Calculated properties

With r²SCAN, we obtain for Co5Si3 (P63/mcm) a 11 component of the elastic stiffness tensor in Voigt notation of 325 GPa, a 12 component of the elastic stiffness tensor in Voigt notation of 136 GPa, a 13 component of the elastic stiffness tensor in Voigt notation of 121 GPa, a 33 component of the elastic stiffness tensor in Voigt notation of 368 GPa and a 44 component of the elastic stiffness tensor in Voigt notation of 71.1 GPa.